Computed values

- triclinic AgCu2CoF8 (P1): r2SCAN+U+rVV10 second-order elastic constant C44 32.8 GPa, second-order elastic constant C55 35.0 GPa, second-order elastic constant C66 27.4 GPa, second-order elastic constant C14 2.4 GPa, second-order elastic constant C15 28.3 GPa, second-order elastic constant C16 -1.8 GPa